Simulation summary

When Pd5HgAs (space group P4/mmm) is calculated with r²SCAN, the permittivity at 633 nm (ε1) is -5.2 and the permittivity at 633 nm (ε2) is 23. When VWCo6 (space group P-6m2) is calculated with r²SCAN, the permittivity at 633 nm (ε1) is 11 and the permittivity at 633 nm (ε2) is 58. We ran r²SCAN on ZrZnAl (space group P-6m2) and found that its permittivity at 633 nm (ε1) is 3.9 and its permittivity at 633 nm (ε2) is 19. When Sc2NiGa3 (space group Cm) is calculated with r²SCAN, the permittivity at 633 nm (ε1) is 2.4 and the permittivity at 633 nm (ε2) is 17.